First-principles data

Crystal  Symmetry  Theory  Compression modulus [GPa]
Sc3NiRh  P2_1/m  r2SCAN  94